First-principles data

Tl2O (space group R-3m) by r2SCAN+D3(BJ) -> unit cell volume (hexagonal axes) 411.9 Å³, number of atoms in the cell 18
cubic LiZrRhPb (space group F-43m) by PBEsol -> unit cell volume (16 atoms) 271.9 Å³